With optB88-vdW, we obtain for CdI2-type HfSe₂ a unit cell volume (3 atoms) of 77.19 Å³.